First-principles data

At the r2SCAN+U level, BaCoSiO4 (R3) shows a total spin moment per formula unit of 0.00 μB.

At the PBEsol+SOC level, HfFe2Pd9 (P-3m1) (remark: not the ground state) shows a total spin moment per formula unit of 8.53 μB.

At the r²SCAN level, KCuZrTe3 (Cmcm) shows a total spin moment of 0.00 μB per formula unit.

At the PBEsol level, EuHg (R-3m) (remark: another spin order may be lower) shows a net moment of 7.35 μB/formula unit.

According to r²SCAN, CaYC4 (I4_1/amd) has a total spin moment of 0.00 μB per formula unit.

According to r²SCAN, Ba3Ru2P4 (Fdd2) has a total spin moment per formula unit of 0.00 μB.

At the r²SCAN level, Fe2AlSi (P2_1) shows a total magnetic moment of 3.26 μB per formula unit.

According to PBEsol, CsCuBr3 (P6_3/mmc) (remark: another spin order may be lower) has a total spin moment of 0.62 μB/formula unit.

According to LDA (VWN), Mn3AsC (Pm-3m) (remark: not the ground state) has a total magnetic moment per formula unit of 2.64 μB.

According to r2SCAN+U, Ba2VSi2O7I (P4bm) has a total moment μ_tot of 0.00 μB per formula unit.

According to HSE06, Al2Rh4O9 (P321) has a magnetic moment of 0.00 μB/formula unit.

According to PBEsol, Cr3GeN (P-421m) (remark: the magnetic order is undecided) has a total magnetic moment per formula unit of 0.48 μB.